DFT results

We ran r²SCAN + SOC on NbRhGe [Pnma] (remark: The undoped crystal's own electrons and holes change the coefficient by 10 μV/K or more up to 10²¹ per cm³ at 300 K, up to 10²¹ at 600 K and up to 10²¹ at 900 K, and the second set's often at heavier doping and lower temperature too. Those values hang on the overlap, and on giving electrons and holes the same relaxation time. HSE06 gives these bands no gap) and found that its intrinsic conductivity normalised by the relaxation time τ at room temperature is 49 ×10¹⁸ per Ω m s, its intrinsic conductivity normalised by the relaxation time τ at 600 K is 52 ×10¹⁸ per Ω m s and its intrinsic conductivity normalised by the relaxation time τ at 900 K is 57 ×10¹⁸ per Ω m s.

We ran DFT (r2SCAN) on TiFeIrGa [F4̄3m] and found that its minimum Fe–Ga interatomic distance is 2.58 Å, its minimum Ti–Fe interatomic distance is 2.58 Å and its minimum Ti–Ir interatomic distance is 2.58 Å.

We ran r²SCAN+rVV10 on C₁₃H₁₃FN₂OS [P1̄] and found that its E(VB) − E(VB−1) is 0.01 eV.

We ran DFT (r2SCAN) on Cu3VTeS3 [R3m] and found that its bulk modulus is 45 GPa.